| Formula | Symmetry | Theory | Result |
|---|---|---|---|
| VCoSi | F-43m | PBE+rVV10L | unit cell volume (12 atoms) 157.9 Å³ |
| YBr | P-3m1 | rVV10 | volume of the unit cell 122.8 Å³; number of atoms in the cell 4 |
| O'3-NaNiO2 | C2/m | r2SCAN+D4 | unit cell volume (Z = 2) 77.52 Å³ |
| Cs3HBr2 | P-6m2 | PBE | cell volume (6 atoms) 272.0 Å³ |
| Ca2LuPt7P3 | I-4m2 | HSE06 | cell volume 449.4 Å³; number of atoms in the cell 26 |
| TiCuGe | Pnma | PBE | unit-cell volume (Z = 4) 176.5 Å³; volume per atom 14.71 Å³ |
| Zr3N4 | Fd-3m | PET-OMat-S (machine-learned potential) | unit cell volume 768.7 Å³; number of formula units Z 8 |
| tetragonal SrTiO3 | I4/mcm | r2SCAN | unit cell volume (20 atoms) 239.5 Å³; volume per atom 11.98 Å³ |
| Gd2SnO2Br4 | P-3m1 | r2SCAN+rVV10 | volume of the unit cell 224.7 Å³; number of formula units Z 1 |
| Ni2AgSn4 | R-3m | optPBE-vdW | volume of the unit cell (hexagonal axes, Z = 3) 439.1 Å³ |
| KAgHfF6 | P312 | TPSSh | conventional cell volume (Z = 1) 172.9 Å³ |
| Mg2SiGeO6 | Cm | rigid-ion Morse (force field) | conventional cell volume 197.9 Å³; number of atoms in the cell 20 |